{"formula": "CsFeSiO4", "sg": "F-43m", "xc": "DFT (r2SCAN)", "cell volume (28 atoms) [Å³]": 516.0}